We ran r2SCAN + spin-orbit coupling on electron carriers in orthorhombic K2NaInP2 in #72 and found that its S at carrier concentration 1e+18 cm⁻³ and T = 600 K is -413 μV K⁻¹, its S at carrier concentration 1e+19 cm⁻³ and T = 600 K is -235 μV K⁻¹, its S at carrier concentration 1e+20 cm⁻³ and T = 600 K is -151 μV K⁻¹ and its S at carrier concentration 1e+21 cm⁻³ and T = 600 K is -109 μV K⁻¹.
When holes in Ba2InSbSe5 in Cmc21 is calculated with r2SCAN + spin-orbit coupling (remark: The undoped crystal's own electrons and holes change the coefficient by 10 μV/K or more up to 10¹⁸ per cm³ at 900 K, and the second set's often at heavier doping and lower temperature too. Those values hang on the gap, and on giving electrons and holes the same relaxation time. r2SCAN usually makes a gap too narrow. HSE06 gives these bands a gap of 1.45 eV), the S at carrier concentration 1e+18 cm⁻³ and T = 600 K is 617 μV K⁻¹, the S at carrier concentration 1e+19 cm⁻³ and T = 600 K is 419 μV K⁻¹, the S at carrier concentration 1e+20 cm⁻³ and T = 600 K is 226 μV K⁻¹ and the S at carrier concentration 1e+21 cm⁻³ and T = 600 K is 53 μV K⁻¹.
When holes in TbVO4 in I41/amd is calculated with HSE06, the S at carrier concentration 1e+18 cm⁻³ and T = 600 K is 832 μV K⁻¹, the S at carrier concentration 1e+19 cm⁻³ and T = 600 K is 634 μV K⁻¹, the S at carrier concentration 1e+20 cm⁻³ and T = 600 K is 436 μV K⁻¹ and the S at carrier concentration 1e+21 cm⁻³ and T = 600 K is 246 μV K⁻¹.
When electron carriers in rhombohedral CsBe2(BO3)F2 in #155 is calculated with r2SCAN + spin-orbit coupling, the S at carrier concentration 1e+18 cm⁻³ and T = 600 K is -498 μV K⁻¹, the S at carrier concentration 1e+19 cm⁻³ and T = 600 K is -302 μV K⁻¹ and the S at carrier concentration 1e+20 cm⁻³ and T = 600 K is -127 μV K⁻¹.
We ran HSE06 + spin-orbit coupling on electron carriers in tetragonal Cu2MgSiSe4 in #121 and found that its S at carrier concentration 1e+18 cm⁻³ and T = 600 K is -363 μV K⁻¹, its S at carrier concentration 1e+19 cm⁻³ and T = 600 K is -178 μV K⁻¹ and its S at carrier concentration 1e+20 cm⁻³ and T = 600 K is -65 μV K⁻¹.
When holes in Li8Pb3 in R-3m is calculated with r2SCAN + spin-orbit coupling (remark: The undoped crystal's own electrons and holes change the coefficient by 10 μV/K or more up to 10²⁰ per cm³ at 300 K, up to 10²¹ at 600 K and up to 10²¹ at 900 K, and the second set's often at heavier doping and lower temperature too. Those values hang on the overlap, and on giving electrons and holes the same relaxation time. r2SCAN can close a real gap. HSE06 gives these bands no gap), the S at carrier concentration 1e+18 cm⁻³ and T = 600 K is 4 μV K⁻¹, the S at carrier concentration 1e+19 cm⁻³ and T = 600 K is 4 μV K⁻¹, the S at carrier concentration 1e+20 cm⁻³ and T = 600 K is 4 μV K⁻¹ and the S at carrier concentration 1e+21 cm⁻³ and T = 600 K is 3 μV K⁻¹.
We ran HSE06 + spin-orbit coupling on electron carriers in tetragonal CuGa2AsTe2 in #119 and found that its S at carrier concentration 1e+18 cm⁻³ and T = 600 K is -418 μV K⁻¹, its S at carrier concentration 1e+19 cm⁻³ and T = 600 K is -267 μV K⁻¹ and its S at carrier concentration 1e+20 cm⁻³ and T = 600 K is -153 μV K⁻¹.
When hole carriers in tetragonal BiTaO4 in #88 is calculated with HSE06 + spin-orbit coupling, the S at carrier concentration 1e+18 cm⁻³ and T = 600 K is 742 μV K⁻¹, the S at carrier concentration 1e+19 cm⁻³ and T = 600 K is 544 μV K⁻¹, the S at carrier concentration 1e+20 cm⁻³ and T = 600 K is 346 μV K⁻¹ and the S at carrier concentration 1e+21 cm⁻³ and T = 600 K is 156 μV K⁻¹.